We ran r2SCAN meta-GGA on Ga₂In₆Sr₃BaGe₁₅ (#146) (temperature: 300) and found that its lattice thermal conductivity along the c axis at 300 K (BTE, r2SCAN) is 0.28 W/(m K).

We ran r2SCAN meta-GGA on MnLiCl₃ (#12) and found that its ρ is 2.66 g/cm³, its energy relative to competing phases is 20 meV/atom and its cohesive energy is 3.52 eV per atom.

We ran r²SCAN+U on tungsten(III) oxide (#167) and found that its ρ is 11.84 g/cm³ and its energy relative to competing phases is 275 meV/atom.

When CoNiMo₂ (#123) (fixed Mo₂RhCo cell) is calculated with r2SCAN meta-GGA, the avg. NN distance r_NN is 2.674 Å and the average nearest-neighbor distance at the 12-coordinate Ni site is 2.683 Å.

We ran r2SCAN meta-GGA on chromium monosilicide (#129) and found that its bare intraband plasma frequency ħω_p is 3.23 eV, its lowest of the three principal unscreened plasma energies is 2.37 eV, its ħω of the lowest plasmon is 21.72 eV, its solar-weighted absorptance of an optically thick sample is 46 %, its visible light transmission (VLT) through a 10 nm film is 29 % and its spectral width of the indefinite-permittivity range is 0.00 eV.

When PuCs₃Cl₇ (#8) is calculated with r²SCAN+rVV10, the valence band effective density of states N_v at 300 K is 7.6e+20 cm⁻³, the spacing between the uppermost valence band and the next one of like spin is 0.01 eV and the energy spacing ΔE between the α- and β-spin valence-band tops is 0.05 eV.

We ran r2SCAN meta-GGA on Ga₂Ag₄Ca₃ (#12) and found that its intraband plasma frequency is 3.44 eV, its √⟨v_F²⟩ is 4.82 ×10⁵ m/s, its ρλ is 22.4 ×10⁻¹⁶ Ω m², its minimum plasma frequency is 2.57 eV, its maximum plasma frequency is 4.26 eV and its resistivity scaling figure of merit ρλ for the best axis is 14.6 ×10⁻¹⁶ Ω m².

We ran r²SCAN+rVV10 on Ce(H₂PO₂)₃·H₂O (#2) and found that its pressure coefficient of the band gap dE_g/dP is -5.5 meV/GPa, its theoretical V(dE_g/dV) is 0.14 eV, its theoretical direct-gap volume deformation potential a_V is 0.13 eV, its d ln μ/d ln V of the magnetic moment μ is 0.00 and its bulk modulus of elasticity is 25.8 GPa.